Computed values

CoTiW2S6 [Pmmn]
functional: r2SCAN+rVV10
cell volume: 1302 Å³
number of formula units Z: 8

Ba3CaS4 [P4/mmm]
functional: PBEsol
cell volume: 237.8 Å³
number of formula units Z: 1

TiPtO4 [P2/m]
functional: SevenNet-l3i5 (machine-learned potential)
cell volume (Z = 1): 66.30 Å³
volume per atom: 11.05 Å³

Ag3Sn2Sb [P4/mmm]
functional: vdW-DF2
cell volume: 155.1 Å³
number of formula units Z: 1
volume per atom: 25.84 Å³